Q: What does MACE-MPA-0 (machine-learned potential) give for Zr3S (R-3c)?
A: The volume of the unit cell (hexagonal axes, 24 atoms) is 519.5 Å³.

Q: What does DFT-r2SCAN give for Ta2Nb2Ge2C3 (P-3m1)?
A: The unit cell volume is 119.5 Å³ and the number of atoms in the cell is 9.

Q: What does DFT-r2SCAN give for La3Pt6Ga2 (Im-3m)?
A: The unit-cell volume (44 atoms) is 910.8 Å³.

Task: estimate the DFT-PBEsol result for rhombohedral BaTiO3 (R3m).
Answer: conventional cell volume (hexagonal axes) 192.8 Å³, number of atoms in the cell 15 and volume per atom 12.85 Å³